| crystal | symmetry | method | result |
|---|---|---|---|
| CrVMoO$_7$ | P$\bar{1}$, No. 2 | r2SCAN+U | Cr rms displacement from equilibrium along a, ⟨u_a²⟩^(1/2), at 298 K 0.069 Å; square root of the b-axis mean-square displacement of Cr at 298 K 0.071 Å; rms thermal displacement of Cr atoms parallel to c at 298 K 0.077 Å; V rms displacement from equilibrium along a, ⟨u_a²⟩^(1/2), at 298 K 0.073 Å; square root of the b-axis mean-square displacement of V at 298 K 0.069 Å; rms thermal displacement of V atoms parallel to c at 298 K 0.069 Å |
| Ra$_2$MgCl$_6$ | P2$_1$/c, No. 14 | r2SCAN+rVV10 | Ra rms displacement from equilibrium along a, ⟨u_a²⟩^(1/2), at 298 K 0.143 Å; square root of the b-axis mean-square displacement of Ra at 298 K 0.149 Å; rms thermal displacement of Ra atoms parallel to c at 298 K 0.134 Å; Mg rms displacement from equilibrium along a, ⟨u_a²⟩^(1/2), at 298 K 0.120 Å; square root of the b-axis mean-square displacement of Mg at 298 K 0.121 Å; rms thermal displacement of Mg atoms parallel to c at 298 K 0.119 Å |
| LiSm2OsO6 | P21/c | DFT-r2SCAN | Os rms displacement from equilibrium along a, ⟨u_a²⟩^(1/2), at 298 K 0.059 Å; square root of the b-axis mean-square displacement of Os at 298 K 0.059 Å; rms thermal displacement of Os atoms parallel to c at 298 K 0.058 Å; O rms displacement from equilibrium along a, ⟨u_a²⟩^(1/2), at 298 K 0.082 Å; square root of the b-axis mean-square displacement of O at 298 K 0.079 Å; rms thermal displacement of O atoms parallel to c at 298 K 0.080 Å |
| CuMnVO$_4$ | Cmcm, No. 63 | r2SCAN+U | Cu rms displacement from equilibrium along a, ⟨u_a²⟩^(1/2), at 298 K 0.249 Å; square root of the b-axis mean-square displacement of Cu at 298 K 0.165 Å; rms thermal displacement of Cu atoms parallel to c at 298 K 0.092 Å; Mn rms displacement from equilibrium along a, ⟨u_a²⟩^(1/2), at 298 K 0.088 Å; square root of the b-axis mean-square displacement of Mn at 298 K 0.089 Å; rms thermal displacement of Mn atoms parallel to c at 298 K 0.080 Å |